Computed values

UHg₂Se₂ [C2/m]
functional: r2SCAN+rVV10
abs. cross section per particle volume (small sphere in water, 400–700 nm): 11 μm²/μm³
abs. cross section per particle volume (small sphere in water, 700–1350 nm): 5.0 μm²/μm³

LaAu3In [Cmcm]
functional: DFT (r2SCAN)
abs. cross section per particle volume (small sphere in water, 400–700 nm): 25 μm²/μm³
abs. cross section per particle volume (small sphere in water, 700–1350 nm): 4.3 μm²/μm³

cubic Laves phase Ni₂Ca
functional: DFT (r2SCAN)
abs. cross section per particle volume (small sphere in water, 400–700 nm): 22 μm²/μm³
abs. cross section per particle volume (small sphere in water, 700–1350 nm): 5.0 μm²/μm³

Zn₂Au₂ZrSc [P3̄m1]
functional: DFT (r2SCAN)
abs. cross section per particle volume (small sphere in water, 400–700 nm): 18 μm²/μm³
abs. cross section per particle volume (small sphere in water, 700–1350 nm): 6.3 μm²/μm³

GaPt₁₂Mg₃ [P4/mmm]
functional: DFT (r2SCAN)
abs. cross section per particle volume (small sphere in water, 400–700 nm): 12 μm²/μm³
abs. cross section per particle volume (small sphere in water, 700–1350 nm): 4.3 μm²/μm³

Cu₃AsSe₂S₂ [Fmm2]
functional: DFT (r2SCAN)
abs. cross section per particle volume (small sphere in water, 400–700 nm): 12 μm²/μm³
abs. cross section per particle volume (small sphere in water, 700–1350 nm): 7.5 μm²/μm³

Zn₇Ir₅Ca [Imm2]
functional: DFT (r2SCAN)
abs. cross section per particle volume (small sphere in water, 400–700 nm): 19 μm²/μm³
abs. cross section per particle volume (small sphere in water, 700–1350 nm): 5.1 μm²/μm³

ZrHfO [P2₁/c]
functional: DFT (r2SCAN)
abs. cross section per particle volume (small sphere in water, 400–700 nm): 15 μm²/μm³
abs. cross section per particle volume (small sphere in water, 700–1350 nm): 5.6 μm²/μm³

Au₅Ag₅Mg₂ [C2/m]
functional: DFT (r2SCAN)
abs. cross section per particle volume (small sphere in water, 400–700 nm): 33 μm²/μm³
abs. cross section per particle volume (small sphere in water, 700–1350 nm): 1.4 μm²/μm³

Y3Pt8Ag [R3m]
functional: DFT (r2SCAN)
abs. cross section per particle volume (small sphere in water, 400–700 nm): 14 μm²/μm³
abs. cross section per particle volume (small sphere in water, 700–1350 nm): 5.6 μm²/μm³

MgAg7Al4 [P-3m1]
functional: DFT (r2SCAN)
abs. cross section per particle volume (small sphere in water, 400–700 nm): 12 μm²/μm³
abs. cross section per particle volume (small sphere in water, 700–1350 nm): 5.8 μm²/μm³

Al₂IrHf [Cmcm]
functional: DFT (r2SCAN)
abs. cross section per particle volume (small sphere in water, 400–700 nm): 17 μm²/μm³
abs. cross section per particle volume (small sphere in water, 700–1350 nm): 4.6 μm²/μm³

Hg₃Ca₅ [I4/mcm]
functional: DFT (r2SCAN)
abs. cross section per particle volume (small sphere in water, 400–700 nm): 56 μm²/μm³
abs. cross section per particle volume (small sphere in water, 700–1350 nm): 5.5 μm²/μm³

Ta5Al3C [P63/mcm]
functional: DFT (r2SCAN)
abs. cross section per particle volume (small sphere in water, 400–700 nm): 13 μm²/μm³
abs. cross section per particle volume (small sphere in water, 700–1350 nm): 4.6 μm²/μm³

NbTeSe [R3m]
functional: r2SCAN+rVV10
abs. cross section per particle volume (small sphere in water, 400–700 nm): 6.8 μm²/μm³
abs. cross section per particle volume (small sphere in water, 700–1350 nm): 3.7 μm²/μm³

Y₄CO₂N [I4/mmm]
functional: DFT (r2SCAN)
abs. cross section per particle volume (small sphere in water, 400–700 nm): 20 μm²/μm³
abs. cross section per particle volume (small sphere in water, 700–1350 nm): 20 μm²/μm³

ZrHfCO [R3m]
functional: DFT (r2SCAN)
abs. cross section per particle volume (small sphere in water, 400–700 nm): 38 μm²/μm³
abs. cross section per particle volume (small sphere in water, 700–1350 nm): 3.0 μm²/μm³

Cu₅Pd₅Sr₂ [Pmmm]
functional: DFT (r2SCAN)
abs. cross section per particle volume (small sphere in water, 400–700 nm): 20 μm²/μm³
abs. cross section per particle volume (small sphere in water, 700–1350 nm): 6.8 μm²/μm³

Rb2Sn2BiP [P3m1]
functional: r2SCAN+rVV10
abs. cross section per particle volume (small sphere in water, 400–700 nm): 7.7 μm²/μm³
abs. cross section per particle volume (small sphere in water, 700–1350 nm): 1.9 μm²/μm³

RuIBr2 [Amm2]
functional: r2SCAN+rVV10
abs. cross section per particle volume (small sphere in water, 400–700 nm): 12 μm²/μm³
abs. cross section per particle volume (small sphere in water, 700–1350 nm): 1.3 μm²/μm³

AuAg₅ [Cmmm]
functional: DFT (r2SCAN)
abs. cross section per particle volume (small sphere in water, 400–700 nm): 52 μm²/μm³
abs. cross section per particle volume (small sphere in water, 700–1350 nm): 0.53 μm²/μm³

Au₃Rh₂Zr₃ [P6̄2m]
functional: DFT (r2SCAN)
abs. cross section per particle volume (small sphere in water, 400–700 nm): 14 μm²/μm³
abs. cross section per particle volume (small sphere in water, 700–1350 nm): 4.9 μm²/μm³

Ga₄Cu₃MgY₂ [P4̄m2]
functional: DFT (r2SCAN)
abs. cross section per particle volume (small sphere in water, 400–700 nm): 21 μm²/μm³
abs. cross section per particle volume (small sphere in water, 700–1350 nm): 6.0 μm²/μm³

Zr₅Si₂As [I4/mcm]
functional: DFT (r2SCAN)
abs. cross section per particle volume (small sphere in water, 400–700 nm): 14 μm²/μm³
abs. cross section per particle volume (small sphere in water, 700–1350 nm): 6.3 μm²/μm³